Formula; Space group; Method; Plasma frequency ω_p [eV]; rms band velocity at the Fermi level [×10⁵ m/s]; ρ·λ [×10⁻¹⁶ Ω m²]; Smallest intraband plasma frequency [eV]; Maximum plasma frequency [eV]; Resistivity–mean free path product along the best axis [×10⁻¹⁶ Ω m²]
Ni7SnP2; I4/mmm; DFT (r2SCAN); 4.05; 3.50; 12.2; 3.08; 4.45; 9.65
MnIr3; #65; DFT (r2SCAN); 4.99; 3.90; 9.04; 4.73; 5.41; 8.52
BaAu11Al; #12; DFT (r2SCAN); 4.52; 7.72; 19.7; 3.82; 5.24; 14.9
La2AgAu4Si3; P-4m2; DFT (r2SCAN); 4.15; 5.10; 18.6; 3.51; 4.44; 16.4
Ni3Al2; #194; DFT (r2SCAN); 2.30; 3.33; 34.9; 2.11; 2.64; 30.7
Co3Pt5; Cmmm; DFT (r2SCAN); 5.09; 4.70; 11.0; 4.78; 5.29; 10.3
BaPt3Si; #99; DFT (r2SCAN); 3.42; 7.16; 33.8; 3.32; 3.62; 30.1
SrCo2GeN; Cmcm; DFT (r2SCAN); 2.61; 3.28; 24.5; 2.26; 2.85; 20.4
Fe6RhPd; #65; DFT (r2SCAN); 5.25; 4.73; 12.6; 5.18; 5.29; 10.9
ZrPtSi; #62; DFT (r2SCAN); 1.10; 3.23; 139; 0.94; 1.30; 103
LaPt2Ge3; #139; DFT (r2SCAN); 4.02; 4.66; 15.3; 2.98; 4.46; 12.7
YSc2MgAu4; #166; DFT (r2SCAN); 3.73; 5.01; 19.1; 3.60; 3.98; 17.1
Ca3Ir6P5; #59; DFT (r2SCAN); 2.34; 3.20; 32.4; 1.48; 3.02; 19.5